DFT results

Ge2Si in I4/mmm, tetragonal, MoSi2-type starting geometry | RPA@r2SCAN | energy relative to the I4/mmm phase 30.32 meV/atom